crystal, symmetry, functional, absolute value of eQV_zz/h at the oxygen nucleus [MHz], highest NQR transition frequency for O [MHz], principal component of the electric field gradient at the tellurium site [×10²¹ V/m²]
Al6Am4O12Te, I-43m, DFT (r2SCAN), 1.48, 0.437, 0.00